First-principles data

When TiTa2Nb3Sn2 (C2) is calculated with r²SCAN, the volume of the conventional unit cell is 296.0 Å³ and the number of formula units Z is 2.

We ran r2SCAN+D3(BJ) on Ca4Cl3FAt4 (I-42m) and found that its volume of the conventional unit cell is 720.0 Å³ and its number of atoms in the cell is 24.

When Cd2Zn3Se5 (R3m) is calculated with r²SCAN, the volume of the conventional unit cell (hexagonal axes, 30 atoms) is 752.3 Å³.

When Ba2Ra4As3I3 (P-1) is calculated with r²SCAN, the volume of the conventional unit cell (Z = 1) is 538.6 Å³.

We ran MS2 on HfAgGa (P-6m2) and found that its volume of the conventional unit cell is 52.43 Å³ and its number of formula units Z is 1.

We ran MACE-MPA-0 (machine-learned potential) on W4Ir3RhCo2 (C2) and found that its volume of the conventional unit cell is 285.1 Å³, its number of atoms in the cell is 20 and its volume per atom is 14.26 Å³.

When MnCo3Se4 (P-43m) is calculated with MACE-MPA-0 (machine-learned potential), the volume of the conventional unit cell (8 atoms) is 152.6 Å³ and the volume per atom is 19.08 Å³.

We ran r²SCAN on Heusler V3Al and found that its volume of the conventional unit cell (Z = 4) is 227.4 Å³.

When MgCdHgZnSe4 (Pm) is calculated with GGA-PBEsol, the volume of the conventional unit cell is 210.0 Å³ and the number of atoms in the cell is 8.

We ran optB86b-vdW on ZrTeBr6 (C2) and found that its volume of the conventional unit cell (16 atoms) is 555.8 Å³.

We ran HSE on Cs2CaCl4 (I4/mmm) and found that its volume of the conventional unit cell is 510.1 Å³, its number of atoms in the cell is 14 and its volume per atom is 36.44 Å³.

When NaNbO3 (R3c) is calculated with MACE-MPA-0 (machine-learned potential), the volume of the conventional unit cell (hexagonal axes, Z = 6) is 378.1 Å³.